Computed values

When Au1 Ni2 Pt9 (P4/mmm, #123) is calculated with r2SCAN + SOC, the orbital moments (spins along a, Ni) is 0.010 μB. We ran r2SCAN + SOC on Ca2FeAgN (P4/mmm) and found that its orbital moments (spins along c, Fe) is 0.066 μB. We ran r2SCAN + SOC on Cr1 Ni3 Se4 (P4̄3m, #215) and found that its orbital moments (spins along c, Ni) is 0.056 μB and its orbital moments (spins along a, Ni) is 0.048 μB. When Mn3 P2 Rh1 (Pmc2₁, #26) is calculated with r2SCAN + SOC, the orbital moments (spins along a, Rh) is 0.011 μB.